We ran r²SCAN+rVV10 on NaY(IO3)4 [Cc] and found that its unit cell volume (Z = 8) is 2136 Å³.